First-principles data

PBE0 run on chalcopyrite AgGaS2 finished: Debye temp. = 265 K [experimental value: Debye temperature = 255 K (T → 0 K)]